Calculated properties

[r2SCAN+U] AgNi(SO4)2 [P-1]: Cv (T = 50 K) = 43 J/(mol K), Cv (T = 100 K) = 94 J/(mol K), Cv (T = 200 K) = 158 J/(mol K), Cv (T = 298 K) = 199 J/(mol K), Cv (T = 600 K) = 259 J/(mol K), Cv (T = 1000 K) = 282 J/(mol K)
[r²SCAN] Zn2SiO4-III [Pnma]: Cv (T = 50 K) = 21.0 J/(mol K), Cv (T = 100 K) = 52.5 J/(mol K), Cv (T = 200 K) = 95.9 J/(mol K), Cv (T = 298 K) = 122.5 J/(mol K), Cv (T = 600 K) = 156.1 J/(mol K), Cv (T = 1000 K) = 167.3 J/(mol K); vs expt.: Zn2SiO4 (R-3): heat capacity = 29.48 cal/(mol K) (single crystal, 298.15 K)